First-principles data

RhAuCd2In2 (No. 99), SL with (m, n) = (1, 1)
functional: PBEsol+DMFT
electronic heat capacity coefficient γ: 6.834 mJ/(mol K²)

TiRu2Ge (No. 123)
functional: DFT (PBEsol)
remark: doubtful: the result may have an error that comes from the set-up or the analysis
heat capacity at constant pressure at 300 K: 93.00 J/(mol K)
entropy at 298.15 K: 110.28 J/(mol K)

Mg3PdIn2 (No. 65)
functional: r2SCAN meta-GGA
energy above hull: 38 meV/atom
cohesive energy: 2.66 eV/atom
states at Fermi level: 0.29 per eV per atom
unenhanced Sommerfeld coefficient: 4.14 mJ/(mol K²)
density: 5.62 g/cm³

Co2VSi3 (No. 115)
functional: PBEsol+DMFT
electronic heat capacity coefficient γ: 8.442 mJ/(mol K²)